1. Na2NiVO4 (C2/m, monoclinic): DFT (PBE) cell volume 168.3 Å³, number of atoms in the cell 16
2. LaZnAlGaPb (P4mm): PET-OMAD-S (machine-learned potential) (remark: doubtful: it relaxed to a cell whose proportions differ from the given one's by over 8%) volume of the unit cell (20 atoms) 457.8 Å³
3. TiSnS3Se (Pm, monoclinic): r2SCAN+D3(BJ) cell volume (Z = 2) 265.6 Å³
4. NbOsB (P-62m): DFT (r2SCAN) unit cell volume (9 atoms) 111.9 Å³
5. CaSF (I4/mmm, tetragonal): DFT (r2SCAN) cell volume (12 atoms) 212.0 Å³, volume per atom 17.67 Å³
6. LiInZrSe3 (P21/m): hybrid DFT (HSE06) unit-cell volume 305.0 Å³, number of formula units Z 2, volume per atom 25.42 Å³
7. HfPdSb (P-62m, hexagonal): DFT (LDA) unit cell volume 167.5 Å³, number of formula units Z 3
8. Ni3Pd (Pmm2, orthorhombic): DFT (LDA) unit cell volume 45.07 Å³, number of atoms in the cell 4
9. Cs2In2(Te4O10)(TeO3)2 (P-1, triclinic): PBE0 cell volume V (Z = 1) 490.6 Å³
10. MgHg4S2Se3 (R3m): DFT (r2SCAN) volume of the conventional unit cell (hexagonal axes) 825.0 Å³, number of formula units Z 3
11. Nb3Mo (Immm, orthorhombic): HSE03 volume of the conventional unit cell (8 atoms) 137.3 Å³
12. BiAlO3 (P6_3/mmc, hexagonal): RPBE cell volume V (10 atoms) 134.2 Å³
13. Y2AuPt3 (P4mm, tetragonal): hybrid DFT (HSE06) cell volume V 117.7 Å³, number of formula units Z 1, volume per atom 19.62 Å³
14. TaWN2 (P-6): DFT (PBEsol) cell volume (Z = 3) 131.8 Å³
15. In3AlGa2P6 (P31m, trigonal): DFT (PBEsol) unit-cell volume 272.7 Å³, number of atoms in the cell 12
16. TbScO3 (Pnma, orthorhombic): DFT (r2SCAN) unit cell volume 246.0 Å³, number of atoms in the cell 20
17. Cs6B2SO5 (Pm, monoclinic): DFT (r2SCAN) volume of the unit cell 466.6 Å³, number of atoms in the cell 14, volume per atom 33.33 Å³
18. ZrMn2Fe3 (R3m, rhombohedral): DFT (r2SCAN) conventional cell volume (hexagonal axes) 252.7 Å³, number of atoms in the cell 18
19. CuCo2CrO4 (C2/m, monoclinic): PET-OMat-S (machine-learned potential) unit-cell volume (16 atoms) 168.7 Å³, volume per atom 10.54 Å³
20. Pd3In (Pm-3m): DFT (PBEsol) conventional cell volume 62.56 Å³, number of formula units Z 1
21. Li2Nb2Se3S (P3m1, trigonal): MS-PBEl volume of the conventional unit cell (8 atoms) 141.2 Å³
22. ZrFeAuIn (P4mm, tetragonal): PET-OMat-S (machine-learned potential) conventional cell volume 74.61 Å³, number of formula units Z 1
23. La2AuGe (Fm-3m, cubic): MS2 cell volume V (Z = 4) 417.5 Å³
24. NiPd3 (Pnma, orthorhombic): DFT (r2SCAN) cell volume V (Z = 4) 226.2 Å³, volume per atom 14.14 Å³
25. Ti4Mo (R-3m, rhombohedral): LAK cell volume (hexagonal axes) 261.8 Å³, number of formula units Z 3
26. ZrNiSi (P63mc): PET-OMat-S (machine-learned potential) unit-cell volume 92.10 Å³, number of formula units Z 2
27. Li2PdBr4 (P4/mmm, tetragonal): DFT (PBEsol) unit cell volume 174.1 Å³, number of atoms in the cell 7
28. LiAgS (F-43m, cubic): r2SCAN+rVV10 unit-cell volume 210.6 Å³, number of formula units Z 4
29. Ba3InS4Cl (I4/mcm, tetragonal): DFT (r2SCAN) cell volume V (Z = 4) 1025 Å³
30. Tl2SiKrF6 (I4/mmm, tetragonal): DFT (r2SCAN) cell volume V (Z = 2) 373.4 Å³
31. Rh3PtAl4 (P4/mmm, tetragonal): DFT (r2SCAN) volume of the conventional unit cell (Z = 1) 108.2 Å³, volume per atom 13.52 Å³
32. SrCuBi (P6_3/mmc, hexagonal): DFT (r2SCAN) unit cell volume 166.4 Å³, number of atoms in the cell 6